DFT results

With HSE06, we obtain for Cu on Si's site in amorphous La2Si2O7 (mean over sites) (remark: this method missed its lab check; a learned potential made the glass; only 3 of 6 sites gave a value) a vertical charge transition level above the VBM, charge -1 to 0 of 0.00 eV and a vertical trap depth below the conduction band edge for q = -1 → 0 of 5.85 eV.
Calculations on AlBaSiN₃ (P2₁) with r²SCAN+rVV10 yield an E_f of -1.5 eV per atom.
With r²SCAN, we obtain for Al₃RhRu₃Mo (Amm2) an E_f of -0.7 eV per atom.
With r²SCAN, we obtain for CaTi2Ir2 (I4/mmm) an avg. Bader charge (Ca) of 1.41 e, an avg. Bader charge (Ti) of 1.38 e and an avg. Bader charge (Ir) of -2.08 e.
Calculations on CrMoK₂As₂ (P-6) with r²SCAN (remark: the magnetic order is undecided) yield a net magnetic moment μ of 0.1 μ_B/atom.
Calculations on Ti₅Si₂As₂ (Cmce) with r²SCAN yield an E_f of -1.0 eV per atom.
With r²SCAN, we obtain for RhNiSc₂ (P4/mmm) an interband imaginary permittivity ε″ at 3 eV of 9.0 and an interband imaginary permittivity ε″ at 5 eV of 12.
With PBEsol, we obtain for GeSi7 (P-43m) an atomic volume of 20 A^3/atom.
Calculations on Rh₃Zr₂Sc₂ (R-3m) with r²SCAN yield an avg. Bader charge (Sc) of 1.49 e, an avg. Bader charge (Zr) of 1.56 e and an avg. Bader charge (Rh) of -2.03 e.
Calculations on Ir on an InAlP₂(001) substrate with r²SCAN yield a specific interface energy γi of 0.629 J m⁻².
Calculations on NbSc₂LiO₆ (R3) (+1.5% biaxial strain in the (0001) plane) with LDA yield an atomic volume of 11 A^3/atom.
Calculations on IrEuGe₂ (Cmcm) with r²SCAN yield a one-dimensional rms displacement of Eu atoms at 298 K of 0.095 angstrom, a one-dimensional rms displacement of Ir atoms at 298 K of 0.088 angstrom and a one-dimensional rms displacement of Ge atoms at 298 K of 0.099 angstrom.
With r²SCAN + spin-orbit coupling, we obtain for holes in Ta2PdSe2S4 (C2/m) (remark: The undoped crystal's own electrons and holes change the coefficient by 10 μV/K or more up to 10²⁰ per cm³ at 300 K, up to 10²⁰ at 600 K and up to 10²¹ at 900 K, and the second set's often at heavier doping and lower temperature too. Those values, of which some even have their sign reversed, hang on the overlap, and on giving electrons and holes the same relaxation time. r2SCAN can close a real gap. HSE06 gives these bands no gap) a Seebeck coefficient α for a doping density of 1e+18/cm³ at 300 K of -20 uV/K, a Seebeck coefficient α for a doping density of 1e+19/cm³ at 300 K of -20 uV/K, a Seebeck coefficient α for a doping density of 1e+20/cm³ at 300 K of -20 uV/K and a Seebeck coefficient α for a doping density of 1e+21/cm³ at 300 K of 3 uV/K.
With r²SCAN with HSE06 band edges, we obtain for Hf₂Pd on a Si(110) substrate (remark: this method failed its lab check) a ΦBn of 0.31 eV and a ΦBp of 0.81 eV.
With HISS, we obtain for Ti₃Te₂Se (R32) an atomic volume of 19 A^3/atom.
With r²SCAN, we obtain for Ga₂Au₃Cs (Pnma) an average Bader volume of Cs of 31.6 Å³, an average Bader volume of Au of 25.5 Å³ and an average Bader volume of Ga of 14.7 Å³.
Calculations on NiCoTh₂ (P2₁/m) with r²SCAN yield an E_f of -0.3 eV per atom.
Calculations on a (111)-oriented surface of L12 SnPt₃ (11.6 Å film) with r²SCAN+SOC yield a specific surface energy of 1.4 J m⁻².
Calculations on orthorhombic lithium magnesium nitride with r²SCAN yield an incompressibility K of 104 GPa.
Calculations on La21Mn8Si7C12 (Fm-3m) with r²SCAN yield an average Bader volume of La of 24.1 Å³, an average Bader volume of Mn of 12.8 Å³, an average Bader volume of Si of 38.7 Å³ and an average Bader volume of C of 15.1 Å³.
Calculations on the (1110) surface of Mg2Zn3SeS4 (I-4m2) (ending in Mg2Zn3SeS4 over Mg2Zn3SeS4, from the bulk band edges) with HSE06 yield a VBM depth below vacuum of 6.8 eV.
With LAK, we obtain for Ga₂Sc₂YN₅ (R3m) (on the lattice of YSc2In2N5) a CBM effective mass of 0.53 m0.
Calculations on Pt₆La₂P (C2/m) with r²SCAN yield a reflectance at a wavelength of 450 nm of 46 %, a reflectance at a wavelength of 550 nm of 51 %, a reflectance at a wavelength of 633 nm of 55 % and a reflectance at a wavelength of 650 nm of 56 %.
Calculations on Cu₂B₂SeS₃ (C2) with HSE06 yield a calculated smallest valence-to-conduction band separation at the same k-point of 2.57 eV.
With r²SCAN, we obtain for D1a Ni₄W a ρab (phonon-limited, 300 K) of 32.93 μΩ cm, a phonon-limited resistivity along the c axis at 300 K of 18.72 μΩ cm, an e-ph coupling constant of 0.226 and an electronic mean free path at T = 300 K of 5.181 nm.
Calculations on Hf2ZrS3Te3 (P3m1) with vdW-DF3-opt2 yield an E_f of -1.3 eV per atom.
With r²SCAN + spin-orbit coupling, we obtain for n-type conduction in Sb₄Se₃ (R-3m) (remark: The undoped crystal's own electrons and holes change the coefficient by 10 μV/K or more up to 10²⁰ per cm³ at 300 K, up to 10²⁰ at 600 K and up to 10²⁰ at 900 K, and the second set's often at heavier doping and lower temperature too. Those values, of which some even have their sign reversed, hang on the overlap, and on giving electrons and holes the same relaxation time. r2SCAN can close a real gap. HSE06 gives these bands no gap) a Seebeck coefficient α for a doping density of 1e+18/cm³ at 300 K of 37 uV/K, a Seebeck coefficient α for a doping density of 1e+19/cm³ at 300 K of 39 uV/K, a Seebeck coefficient α for a doping density of 1e+20/cm³ at 300 K of 45 uV/K and a Seebeck coefficient α for a doping density of 1e+21/cm³ at 300 K of -36 uV/K.
Calculations on Cu₂SrBaS₂F₂ (P4mm) with r²SCAN yield an incompressibility of 70 GPa.
Calculations on NpNiSn (Pnma) with r²SCAN yield a N_6d(EF) of Np in states/(eV·Np atom) of 0.52, a N_5f(EF) of Np in states/(eV·Np atom) of 0.42, a N_3d(EF) of Ni in states/(eV·Ni atom) of 0.56, a N_5s(EF) of Sn in states/(eV·Sn atom) of 0.023 and a N_5p(EF) of Sn in states/(eV·Sn atom) of 0.42.
With r²SCAN, we obtain for Ti₂ZrSi (I4/mmm) a density of 4.98 g/cm³, a signed distance to the hull of all other phases (positive above) of 118 meV per atom, a cohesion energy of 5.44 eV per atom and a DOS at EF of 0.77 per eV per atom.
Calculations on interstitial H in Ca3In2Si3O12 (Ia-3d) (in the growth that favours it most) with r²SCAN with HSE06 band edges yield a formation energy for EF in the middle of the band gap of 1.15 eV.
With r²SCAN, we obtain for SnLa₃O₆ (R-3) a principal component of the electric field gradient at the lanthanum site of 6.64 ×10²¹ V/m², a La quadrupolar asymmetry parameter ηQ of 0.80, a La NQCC (absolute value) of 33.1 MHz and a highest nuclear quadrupole resonance frequency of lanthanum of 6.60 MHz.